Calculated properties

[r²SCAN+rVV10 shifted to the HSE06 gap] CsMgPuSe3 (space group Cmcm): direct optical absorption onset E_onset at 1 μm⁻¹ = 3.03 eV, calculated offset of the absorption onset above the band gap = 0.20 eV, direct optical absorption onset E_onset at 10 μm⁻¹ = 4.07 eV, absorption coefficient at 589 nm from direct transitions = 0.00 per μm, ideal solar conversion efficiency of a 0.5 micron thick PV cell without phonon-assisted absorption = 2.1 %
[r²SCAN+rVV10 shifted to the HSE06 gap] C6H6N2O (space group P21/c): direct optical absorption onset E_onset at 1 μm⁻¹ = 4.92 eV, calculated offset of the absorption onset above the band gap = 0.20 eV, direct optical absorption onset E_onset at 10 μm⁻¹ = 5.09 eV, absorption coefficient at 589 nm from direct transitions = 0.00 per μm, ideal solar conversion efficiency of a 0.5 micron thick PV cell without phonon-assisted absorption = 0.0 %
[r²SCAN shifted to the HSE06 gap] RbLi6NpO6 (space group R-3m): direct optical absorption onset E_onset at 1 μm⁻¹ = 3.30 eV, calculated offset of the absorption onset above the band gap = 0.13 eV, direct optical absorption onset E_onset at 10 μm⁻¹ = 5.69 eV, absorption coefficient at 589 nm from direct transitions = 0.00 per μm, ideal solar conversion efficiency of a 0.5 micron thick PV cell without phonon-assisted absorption = 1.5 %
[r²SCAN shifted to the HSE06 gap] CsAuH4 (space group C2/c): direct optical absorption onset E_onset at 1 μm⁻¹ = 5.05 eV, calculated offset of the absorption onset above the band gap = 0.28 eV, direct optical absorption onset E_onset at 10 μm⁻¹ = 5.18 eV, absorption coefficient at 589 nm from direct transitions = 0.00 per μm, ideal solar conversion efficiency of a 0.5 micron thick PV cell without phonon-assisted absorption = 0.0 %
[r²SCAN+rVV10 shifted to the HSE06 gap] C5H3NOS (space group P21/c): direct optical absorption onset E_onset at 1 μm⁻¹ = 3.62 eV, calculated offset of the absorption onset above the band gap = 0.06 eV, direct optical absorption onset E_onset at 10 μm⁻¹ = 3.87 eV, absorption coefficient at 589 nm from direct transitions = 0.00 per μm, ideal solar conversion efficiency of a 0.5 micron thick PV cell without phonon-assisted absorption = 0.8 %
[r²SCAN+rVV10 shifted to the HSE06 gap] CsEuBrCl2 (space group P4/mbm): direct optical absorption onset E_onset at 1 μm⁻¹ = 3.27 eV, calculated offset of the absorption onset above the band gap = 0.09 eV, direct optical absorption onset E_onset at 10 μm⁻¹ = 4.40 eV, absorption coefficient at 589 nm from direct transitions = 0.00 per μm, ideal solar conversion efficiency of a 0.5 micron thick PV cell without phonon-assisted absorption = 2.4 %
[r²SCAN+rVV10 shifted to the HSE06 gap] Tl2(HF2)F (space group Immm): direct optical absorption onset E_onset at 1 μm⁻¹ = 4.32 eV, calculated offset of the absorption onset above the band gap = 0.35 eV, direct optical absorption onset E_onset at 10 μm⁻¹ = 4.61 eV, absorption coefficient at 589 nm from direct transitions = 0.00 per μm, ideal solar conversion efficiency of a 0.5 micron thick PV cell without phonon-assisted absorption = 0.0 %
[r²SCAN shifted to the HSE06 gap] RbNpF5 (space group C2/c): direct optical absorption onset E_onset at 1 μm⁻¹ = 5.30 eV, calculated offset of the absorption onset above the band gap = 1.20 eV, direct optical absorption onset E_onset at 10 μm⁻¹ = 7.95 eV, absorption coefficient at 589 nm from direct transitions = 0.00 per μm, ideal solar conversion efficiency of a 0.5 micron thick PV cell without phonon-assisted absorption = 0.0 %
[r²SCAN+rVV10 shifted to the HSE06 gap] C3H8ClNO4 (space group P21/c): direct optical absorption onset E_onset at 1 μm⁻¹ = 8.60 eV, calculated offset of the absorption onset above the band gap = 0.43 eV, direct optical absorption onset E_onset at 10 μm⁻¹ = 9.30 eV, absorption coefficient at 589 nm from direct transitions = 0.00 per μm, ideal solar conversion efficiency of a 0.5 micron thick PV cell without phonon-assisted absorption = 0.0 %
[r²SCAN shifted to the HSE06 gap] Cs2KFe(CN)6 (space group P21/c): direct optical absorption onset E_onset at 1 μm⁻¹ = 3.20 eV, calculated offset of the absorption onset above the band gap = 0.05 eV, direct optical absorption onset E_onset at 10 μm⁻¹ = 4.81 eV, absorption coefficient at 589 nm from direct transitions = 0.00 per μm, ideal solar conversion efficiency of a 0.5 micron thick PV cell without phonon-assisted absorption = 0.4 %
[r²SCAN shifted to the HSE06 gap] K2TiTeO6 (space group R3): direct optical absorption onset E_onset at 1 μm⁻¹ = 4.32 eV, calculated offset of the absorption onset above the band gap = 0.19 eV, direct optical absorption onset E_onset at 10 μm⁻¹ = 5.06 eV, absorption coefficient at 589 nm from direct transitions = 0.00 per μm, ideal solar conversion efficiency of a 0.5 micron thick PV cell without phonon-assisted absorption = 0.0 %
[r²SCAN+rVV10 shifted to the HSE06 gap] C7H11NO5 (space group P-1): direct optical absorption onset E_onset at 1 μm⁻¹ = 3.84 eV, calculated offset of the absorption onset above the band gap = 0.06 eV, direct optical absorption onset E_onset at 10 μm⁻¹ = 4.19 eV, absorption coefficient at 589 nm from direct transitions = 0.00 per μm, ideal solar conversion efficiency of a 0.5 micron thick PV cell without phonon-assisted absorption = 0.2 %